Computed values

KCoMnF$_{7}$ (No. 74) | r2SCAN+U | volume of the conventional unit cell 574.0 Å³ | number of formula units Z 4
TaVMoSi$_{6}$ (No. 3) | r2SCAN | cell volume (Z = 1) 121.1 Å³
Mn$_{9}$Te$_{2}$Cl$_{16}$ (No. 58) | r2SCAN+rVV10 | cell volume V 1214 Å³ | number of atoms in the cell 54
Mg$_{2}$GaAl$_{2}$ (No. 10) | PBEsol | unit-cell volume 92.51 Å³ | number of formula units Z 1
Mn$_{3}$Co$_{2}$Te (No. 63) | r2SCAN | unit cell volume 361.2 Å³ | number of atoms in the cell 24
Fe$_{3}$Ni$_{2}$ (No. 12) | r2SCAN | unit cell volume (10 atoms) 113.3 Å³
Cs$_{4}$Br$_{2}$IClF$_{4}$ (No. 38) | PET-MAD-S 1.6 (machine-learned potential) | unit cell volume 754.5 Å³ | number of formula units Z 2 | volume per atom 31.44 Å³
NbTiMo$_{4}$ (No. 156) | PET-MAD-S 1.6 (machine-learned potential) | unit cell volume (6 atoms) 96.58 Å³
Ti$_{3}$Ni (No. 223) | PET-OMat-S (machine-learned potential) | conventional cell volume (8 atoms) 120.1 Å³
La$_{4}$InSi (No. 11) | r2SCAN | unit cell volume (Z = 2) 379.4 Å³
Co2AlSi3 (Pn-3m) | PET-OMAD-S (machine-learned potential) | unit-cell volume (Z = 2) 154.8 Å³
CaCu5-type YCo$_{5}$ | PBEsol | cell volume (6 atoms) 78.99 Å³ | volume per atom 13.17 Å³